First-principles data

tetragonal Ga₄ZnV₅ (space group P4/mmm) | r2SCAN meta-GGA | magnetic moment: 0.00 μB per atom
tetragonal Rh₅Co₃ (space group P4/mmm) | DFT-LDA | magnetic moment: 0.52 μB per atom
tetragonal MnSrGe (space group P4/nmm) | r2SCAN+rVV10 | magnetic moment: 0.00 μB per atom
orthorhombic CrMgB₄ (space group Pbam) | r2SCAN meta-GGA | magnetic moment: 0.00 μB per atom
triclinic W₂MnYO₈ (space group P1) | r2SCAN+U | magnetic moment: 0.00 μB per atom
Fe4O5F3 (space group Pc) | r2SCAN+U | magnetic moment: 0.00 μB per atom
orthorhombic V₂NbGe₆ (space group C222) | r2SCAN meta-GGA | magnetic moment: 0.11 μB per atom
Sr3Al2SbO9 (space group P-3m1) | r2SCAN meta-GGA | magnetic moment: 0.00 μB per atom
tetragonal Ag₂Pd₅V (space group I4/mmm) | r2SCAN meta-GGA | magnetic moment: 0.00 μB per atom
monoclinic MnCaTlCl₅ (space group C2/c) | r2SCAN+U+rVV10 | magnetic moment: 0.00 μB per atom
CrRu (space group Cmmm) | r2SCAN meta-GGA | magnetic moment: 0.00 μB per atom
Co (space group Fm-3m) | DFT-LDA | magnetic moment: 1.59 μB per atom; vs measured: saturation moment per atom 1.7 μB (fcc, approximate value)
monoclinic Mn₃RbO₈ (space group C2/m) | r2SCAN+U | magnetic moment: 0.00 μB per atom
Ho2O2Se (space group I4/mmm) | r2SCAN meta-GGA (remark: 4f moments left out) | magnetic moment: 0.00 μB per atom
Cu2NiTe4 (space group Imma) | r2SCAN meta-GGA | magnetic moment: 0.04 μB per atom
monoclinic Ti₃Se₄ (space group C2/m) | r2SCAN meta-GGA (remark: the magnetic order is undecided) | magnetic moment: 0.00 μB per atom